Computed values

With r2SCAN meta-GGA, we obtain for ordered IrSn0.75Si0.25 in Pm a stiffness coefficient c11 of 325 GPa, a stiffness coefficient c12 of 137 GPa, a stiffness coefficient c13 of 122 GPa, a stiffness coefficient c22 of 208 GPa, a stiffness coefficient c23 of 123 GPa and a stiffness coefficient c33 of 189 GPa.

With r2SCAN meta-GGA, we obtain for Sr5(AsO4)3F apatite a stiffness coefficient c11 of 121 GPa, a stiffness coefficient c12 of 45.7 GPa, a stiffness coefficient c13 of 51.1 GPa, a stiffness coefficient c33 of 151 GPa and a stiffness coefficient c44 of 30.8 GPa.

With r2SCAN meta-GGA, we obtain for Fe2Se3S in Pm a stiffness coefficient c44 of 83.4 GPa, a stiffness coefficient c55 of 120 GPa, a stiffness coefficient c66 of 116 GPa, a stiffness coefficient c15 of 3.8 GPa, a stiffness coefficient c25 of -0.8 GPa and a stiffness coefficient c35 of -3.8 GPa.

With r2SCAN meta-GGA, we obtain for HfIrAl in Cmcm a stiffness coefficient c44 of 86.3 GPa, a stiffness coefficient c55 of 120 GPa and a stiffness coefficient c66 of 77.2 GPa.